Calculated properties

With r2SCAN+U, we obtain for NiTi2O5 (C2/c) (at 600 K) a lattice thermal conductivity along the a axis of 4.4 W/(m·K), a lattice contribution to the b-axis thermal conductivity of 4.3 W/(m·K) and a phonon thermal conductivity parallel to c of 5.0 W/(m·K). Calculations on GaIn4Sb5 (I-4) with mTASK yield a m_h* (harmonic average over directions) of 0.045 m_0. With r2SCANh, we obtain for Cs2O2Pb (P-1) (remark: without LO-TO splitting) a highest-frequency Γ mode without LO–TO splitting of 510 1/cm. Calculations on beta-boron trioxide (Cmc21) (600 K) with DFT (r2SCAN) yield a frequency ω at which the normalized cumulative κ_L of 100 nm grains reaches 50% of 240 1/cm and a frequency ω at which the normalized cumulative κ_L of 100 nm grains reaches 90% of 582 1/cm.